Simulation summary

crystal & symmetry & system & method & remark & result \\
\hline
ceria (CeO2) & Fm-3m & neutral O vacancy, O-rich & r2SCAN meta-GGA & - & unrelaxed E_form 4.93 eV; total moment difference (final − initial) 0.0 Bohr magnetons \\
La5Sn2O12 & C2/m, #12 & - & r2SCAN meta-GGA & may be too low, without LO-TO splitting & frequency of the highest phonon mode 610 1/cm \\
MgZr2Ag(0 0 1) slab & P4mm, #99 & outermost layer Ag, subsurface Zr and, on the other side, outermost layer Mg, subsurface Zr & r2SCAN meta-GGA & - & mean specific surface energy 1.09 J/m²; average isotropic surface stress (positive = tensile) 1.1 N/m \\
coulsonite (FeV2O4) & - & - & HSE06+D3 & D3 may have made this false; in the listed cell's axes, as a mean over any domains of the calculated I4_1/amd structure & elastic stiffness c11 230 GPa; elastic stiffness c12 180 GPa; elastic stiffness c13 180 GPa; elastic stiffness c33 230 GPa; elastic stiffness c44 86.2 GPa; elastic stiffness c66 86.2 GPa \\
Nb4AuSnC2 & P-6m2 & - & r2SCAN meta-GGA & - & per-atom electron population of the occupied Sn(5p) states 2.7; occupied Sn 5p band center relative to the Fermi level -3.85 eV; per-atom electron population of the occupied C(2p) states 3.2; occupied C 2p band center relative to the Fermi level -4.66 eV \\
Sr3NiO5 & P4/mmm, #123 & - & r2SCAN meta-GGA & the magnetic order is undecided & total magnetic moment per atom 0.08 Bohr magnetons per atom \\
CdAlBiTe & Pmn21 & - & r2SCAN meta-GGA & - & volumetric mass density 5.89 g/cm³; formation energy ΔEcp relative to the most competing phases -1 meV per atom; cohesive energy Ec 2.59 eV per atom \\
MnFeGa2 & P4/mmm, #123 & - & PBEsol+DMFT at 600 K with a fixed double counting & - & smaller of the magnetic-ion shares of the valence and conduction band edge states in DMFT, taken as 0 when no gap exists or a wide band sets it 0.00 %; DMFT average long-lived local moment per Mn atom 2.84 Bohr magnetons \\
MnGe7O16 & Immm, #71 & temperature: 300 & Boltzmann equation in r2SCAN & without scattering by spins & average lattice thermal conductivity at 300 K (r2SCAN) 37.9 W/(m·K); 300 K lattice thermal conductivity (LTC) in the lowest-κ direction from r2SCAN Boltzmann transport calculations 33.78 W/(m·K); max/min LTC anisotropy at 300 K (DFT-r2SCAN + BTE) 1.32 \\
Cd4BeS5 & I-4, #82 & - & r2SCAN meta-GGA & - & G-modulus 23 GPa; modulus of elasticity in tension 62 GPa \\
MgZn2Se2Te & Cm, #8 & - & PET-OMAD-S (machine-learned potential) & - & cell volume per atom 25.6 Å³ per atom \\
Sr2Zn4Ga3Ge & P-4m2, #115 & - & r2SCAN meta-GGA & - & optical reflectivity R at 450 nm 52 %; optical reflectivity R at 550 nm 54 %; optical reflectivity R at 633 nm 49 %; optical reflectivity R at 650 nm 50 % \\
C-type yttrium sesquioxide & - & yttrium vacancy next to a calcium substitutional on yttrium & PBE0 & the host may rearrange around Ca_Y–v_Y(-1) & pairing energy (Ca_Y⁻ + V_Y⁰ → (Ca_Y–V_Y)⁻, energy cost of separating the pair) 0.35 eV \\
Ti3Ta3Sn2 & R32, #155 & - & r2SCAN meta-GGA & - & Ti 3d projected DOS at the Fermi level (states/eV per Ti atom) 1.56; Ta 5d projected DOS at the Fermi level (states/eV per Ta atom) 1.27; Sn 5s projected DOS at the Fermi level (states/eV per Sn atom) 0.021; Sn 5p projected DOS at the Fermi level (states/eV per Sn atom) 0.23 \\
KLa2CuSe4 & Cmcm, #63 & - & r2SCAN+rVV10 & - & conduction-band density-of-states effective mass 0.98 m_e; conduction-band effective DOS at 300 K 2.4e+19 per cm³; energy of the next conduction band above the lowest one 0.00 eV; valence-band hole effective mass 1.3 m_e; density-of-states mass md* for holes 1.9 m_e; effective density of states at the valence band edge at 300 K 6.4e+19 per cm³ \\
WPt12Al3 & P4/mmm, #123 & - & r2SCAN meta-GGA & - & average Bader volume of W 12.3 Å^3; average Bader volume of Pt 17.5 Å^3; average Bader volume of Al 5.4 Å^3 \\
Y2AuZn16 & R3m, #160 & - & r2SCAN meta-GGA & - & volume-normalized absorption cross section of a small nanosphere in water (400–700 nm) 11 μm²/μm³; volume-normalized absorption cross section of a small nanosphere in water (700–1350 nm) 4.6 μm²/μm³ \\
ordered Cs0.4Na0.2Li0.4I & C2/m, #12 & - & r2SCAN+rVV10 & - & frequency of the highest phonon mode 316 1/cm; highest zone-center longitudinal optical phonon frequency 316 1/cm; average phonon wavenumber 108 1/cm; Debye temperature from the first moment of the phonon density of states 207 K; largest phonon band gap 111 1/cm; zero-point energy 20.1 meV per atom \\
AgAlTeS & I212121 & - & r2SCAN with spin–orbit coupling & - & S (undoped, 900 K) -576 uV/K \\
Cs2AgAlAs2 & Ibam, #72 & - & r2SCAN+rVV10 & - & cell volume per atom 28.6 Å³ per atom \\
Wadsley–Roth Nb9O21(PO4) & I-4, #82 & (1 0 0)-oriented surface, outermost layer a half-occupied layer of O, subsurface NbO2, from the bulk band edges & HSE06 hybrid DFT & - & surface electron affinity (EA) 4.74 eV \\
a-Si-B-Na-O (cation ratio Si:B:Na = 41:34:25) & - & - & r2SCAN+rVV10 & a learned potential made the glass & gravimetric density 2.269 g/cm³; modulus of elasticity in tension 46.4 GPa; average coordination number of the cations 4.04; average bond distance 1.816 Å; energy of formation -2.70 eV per atom \\
K3TlNp2O9 & P-3m1 & - & r2SCAN meta-GGA & - & distance to the convex hull 24 meV per atom; cohesive energy Ec 5.03 eV per atom; volumetric mass density 6.78 g/cm³; formation energy per atom including spin-orbit coupling -2.466 eV per atom \\
Li3Y2PuSe6 & C2/m & - & r2SCAN meta-GGA & - & formation energy per atom -1.89 eV per atom \\
Ba2ZnGa & P21/m & - & r2SCAN meta-GGA & - & cell volume per atom 34.4 Å³ per atom \\
CaAu3Bi & Cmcm, #63 & - & r2SCAN meta-GGA & - & magnitude of CQ(Bi) 164 MHz; Bi NQR frequency ν_NQR (highest line) 27.3 MHz \\
TaMnIrGa & F-43m, #216 & - & r2SCAN shifted to the HSE06 gap & - & n∞ 4.33; clamped-ion dielectric permittivity ε(∞) 18.8; optical constant n at 589 nm 5.15; direct absorption onset at α = 1 μm⁻¹ 1.90 eV; calculated absorption onset relative to the band gap 0.99 eV; direct absorption onset at α = 10 μm⁻¹ 2.39 eV \\
tetragonal silicon(IV) sulfide & I-42d, #122 & - & PET-OMAD-S (machine-learned potential) & - & Voigt–Reuss–Hill shear modulus 14.93 GPa; isotropic Young's modulus in the Voigt–Reuss–Hill (VRH) scheme 37.04 GPa; elastic stiffness c11 49.49 GPa; elastic stiffness c12 -5.23 GPa; elastic stiffness c13 26.58 GPa; elastic stiffness c33 46.04 GPa \\
CaBiFeO5 & P2_1/c, #14 & - & r2SCAN+U & - & G-modulus 35.9 GPa; modulus of elasticity in tension 94.7 GPa; Poisson's ratio 0.32; volumetric mass density 5.21 g/cm³; incompressibility K 84.6 GPa; AU 0.81 \\
a-Si30.2La9.5O31.3N28.9 & - & - & r2SCAN+rVV10 & a learned potential made the glass & mean Born effective charge (BEC) on lanthanum atoms 3.99 e; mean Born effective charge (BEC) on nitrogen atoms -2.41 e; mean Born effective charge (BEC) on oxygen atoms -2.06 e; mean Born effective charge (BEC) on silicon atoms 3.18 e \\
ordered SrGa0.5Al0.5 & P2_1/m, #11 & - & r2SCAN meta-GGA & - & cell volume per atom 32.5 Å³ per atom \\
PdCu6Ga & P-6m2 & - & r2SCAN meta-GGA & - & bare intraband plasma frequency ħω_p 6.13 eV; minimum Drude plasma frequency over polarization directions 5.83 eV; energy of the lowest-lying plasmon 11.21 eV; LSPR quality factor −ε′/ε″ (λ = 633 nm) 0.89; solar absorptance of an opaque sample 27 %; luminous transmittance T_lum for a 10 nm thin film 25 % \\